Calculated properties

r2SCAN+rVV10 predicts that Rb2KBP2 [No. 15] has an atomic volume of 31 A^3/atom.